Calculated properties

Formula & Symmetry & System & Functional & Result \\
\hline
Ba$_2$OBr$_2$ & #72 & temp. 300 K & r2SCAN+rVV10 & median mean free path Λ of thermal energy carriers 8.4 nm; median speed of heat-carrying phonons 1.5 km/s; median phonon lifetime (heat-carrying modes) 5.1 ps \\
K3Pr2ErTe6 & C2/m & - & r2SCAN+rVV10 & Te 5p orbital occupancy per atom 4.8; band center ε_5p − E$_{VBM}$ of occupied Te states -1.58 eV \\